Computed values

[r2SCAN+rVV10] Eu2TeI2 (space group P-3m1): shortest Eu–I bond length = 3.23 Å, shortest Eu–Te bond length = 3.27 Å
[r2SCAN+rVV10] Rb₂CePuS₄ (rubidium cerium plutonium sulfide) (space group P2/m, monoclinic): net magnetization = 0.50 μ_B/atom
[r²SCAN] LuTa3O9 (space group P21/m), (10-1) surface, ending in Lu over 2 O, from the bulk band edges: E_vac − E_CBM = 2.57 eV
[r2SCAN+rVV10 with HSE06 band edges] 3R-gallium selenide, Ga vacancy, site 3a at 0 0 0.1 (remark: further charges may be stable): luminescence band width at 300 K for capture of a hole by the defect with charge -2 = 0.30 eV
[r2SCAN+rVV10 shifted to the HSE06 gap] C₁₆H₂₀CuMo₆N₆O₂₂ (space group P1̄, triclinic): direct absorption edge (α = 1 μm⁻¹) = 4.63 eV, calculated absorption onset relative to the band gap = 0.82 eV, direct absorption edge (α = 10 μm⁻¹) = 5.82 eV, absorption coefficient at 589 nm from direct transitions = 0.00 per μm, ideal solar cell efficiency for a 0.5 μm thick absorber with direct absorption only = 0.0 %
[DFT-LDA] Sn₇Se₂Te₅ (space group C2/m, monoclinic), +3% shear strain between [100] and [010]: energy difference ΔE with respect to the unstrained lattice = 4.789 meV/atom, tangential stress = 1.762 GPa
[r²SCAN] Li₂TlCuCl₄ (lithium thallium copper chloride) (space group Cmcm, orthorhombic): effective mass of electrons = 0.90 m0
[r²SCAN] BaB₂S₄ (space group Cc, monoclinic): average Bader charge of Ba = 1.56 e, average Bader charge of B = 1.70 e, average Bader charge of S = -1.24 e
[r2SCAN+rVV10] NpH₃CPO₅ (space group P1̄, triclinic): effective mass of electrons in the layer plane = 6.1 m0, electron DOS effective mass = 10 m0, NC (300 K) = 8.4e+20 cm⁻³, energy of the next same-spin conduction band above the lowest conduction band = 0.14 eV, density of states effective mass of holes = 41 m0, effective density of states for holes at T = 300 K = 6.5e+21 cm⁻³
[r2SCAN+rVV10] RbTlCdBr₆ (rubidium thallium cadmium bromide) (space group P312, trigonal): electric field gradient (EFG) Vzz at rubidium nuclei = -1.64 ×10²¹ V/m², Rb quadrupolar asymmetry parameter ηQ = 0.00, absolute value of the nuclear quadrupole coupling constant of rubidium = 5.30 MHz, Rb NQR frequency ν_NQR (highest line) = 2.65 MHz, electric field gradient (EFG) Vzz at thallium nuclei = -0.85 ×10²¹ V/m², Tl quadrupolar asymmetry parameter ηQ = 0.00
[HSE06 with spin–orbit coupling] interface of Ge with MgSTe (6.25% Te) on a (110) Ge substrate: band offset VBM(first layer) − VBM(second layer) = 2.457 eV, calculated band gap of the first layer = 0.716 eV, calculated band gap of the second layer = 3.636 eV
[AM05] CuInSiTe₄ (space group I4̄, tetragonal): calculated minimum direct band gap = 1.070 eV
[r2SCAN+rVV10] CsGaCl₃ (cesium gallium chloride) (space group P1̄, triclinic): occupied Cl 3p band centre relative to the VBM = -2.06 eV
[GGA-PBEsol] Li2O (space group Pnma), at 12 GPa: direction-averaged hole mass mh (harmonic mean) = 1.466 m0
[r2SCAN+rVV10] Ca₄PS₂ (space group Cmcm, orthorhombic): electric field gradient (EFG) Vzz at phosphorus nuclei = 3.80 ×10²¹ V/m², P quadrupolar asymmetry parameter ηQ = 0.98, electric field gradient (EFG) Vzz at sulfur nuclei = -0.41 ×10²¹ V/m², S quadrupolar asymmetry parameter ηQ = 0.47, absolute value of the nuclear quadrupole coupling constant of sulfur = 0.680 MHz, S NQR frequency ν_NQR (highest line) = 0.352 MHz
[r2SCAN with spin–orbit coupling] SrO2 (space group C2/c), electrons: thermoelectric power (TEP) at 600 K with doping of 1e+18 per cubic centimetre = -744 μV K⁻¹, thermoelectric power (TEP) at 600 K with doping of 1e+19 per cubic centimetre = -547 μV K⁻¹, thermoelectric power (TEP) at 600 K with doping of 1e+20 per cubic centimetre = -356 μV K⁻¹, thermoelectric power (TEP) at 600 K with doping of 1e+21 per cubic centimetre = -192 μV K⁻¹
[mBEEF] intermetallic Hf₈Fe₃Ni (space group P422, tetragonal): DOS within ~0.4 eV of EF = 0.853 states/eV per atom
[r2SCAN+rVV10] amorphous Hf52Al35Ti13 oxide (remark: a learned potential made the glass): optical relative permittivity ε_opt = 4.11, static relative permittivity = 18.9
[r2SCAN+U] FeAl(BO₃)₂ (space group R3̄, rhombohedral): elastic tensor component C11 = 466 GPa, elastic tensor component C12 = 149 GPa, elastic tensor component C13 = 108 GPa, elastic tensor component C33 = 295 GPa, elastic tensor component C44 = 101 GPa, elastic tensor component C14 = 24.5 GPa
[HSE] strontium trisulfide (SrS₃) (space group P4̄2₁m, tetragonal), N-on-S substitution, site 4e at 0.18 0.68 0.47: (+/0) charge transition level above the VBM = 0.63 eV, (+/0) charge transition level below the CBM = 1.95 eV, (0/-) charge transition level above the VBM = 1.68 eV, (0/-) charge transition level below the CBM = 0.91 eV
[WC] Na₂LiSbSe₄ (space group I4̄, tetragonal) (remark: doubtful: it relaxed to a cell whose proportions differ from the given one's by over 8%): effective mass of electrons = 0.71 m0
[r²SCAN] NaMgP (sodium magnesium phosphide) (space group P4/nmm, tetragonal): effective mass of electrons = 0.37 m0
[r²SCAN] potassium hexacyanoplatinate(IV) (K₂Pt(CN)₆) (space group P3̄1m, trigonal): K RMS displacement per axis at 298 K = 0.190 Å, Pt RMS displacement per axis at 298 K = 0.152 Å, C RMS displacement per axis at 298 K = 0.182 Å, N RMS displacement per axis at 298 K = 0.227 Å
[r²SCAN] cobalt phosphosulfide (CoPS) (space group Pca2₁, orthorhombic): total-energy difference E(nonpolar reference) − E(polar) = 439 meV/atom
[r2SCAN with HSE06 band edges] La₆WO₁₂ (lanthanum tungsten oxide) (space group R3̄, rhombohedral), O self-interstitial: (2+/0) charge transition level above the VBM = 0.96 eV, (2+/0) charge transition level below the CBM = 3.61 eV, (0/2-) charge transition level above the VBM = 1.84 eV, (0/2-) charge transition level below the CBM = 2.73 eV
[r²SCAN] K₂NdP₅O₁₅ (space group Cc, monoclinic) (remark: without LO-TO splitting): top zone-centre optical mode = 1318 cm⁻¹
[HSE] intermetallic TaMo (space group P4mm, tetragonal): DOS within ~0.2 eV of EF = 0.552 states/eV per atom
[HSE] intermetallic Pt₇Al (space group Fm3̄m, cubic) (remark: doubtful: it includes the strain energy of another functional's geometry): formation energy per atom = -0.41 eV per atom
[r²SCAN] Ba3Sr2Pd2 (space group C2/m): shortest Sr–Pd bond length = 3.09 Å, shortest Ba–Pd bond length = 3.20 Å
[HSE] CsBeUSe3 (space group Cmcm): calculated direct band gap = 1.09 eV
[HSE] intermetallic CuAl (space group Pm3̄m, cubic): calculated bandgap energy = 0.00 eV [experiment: CuAl (body-centered orthorhombic): band gap = 0 eV (metallic, no gap)]
[r2SCAN with HSE06 band edges] Bi3ScO6 (space group R-3), Mg on Sc's site, site 3a at 0 0 0, in the growth that favours it most: defect formation energy ΔHD,q (q = -1, EF = EV) = 1.16 eV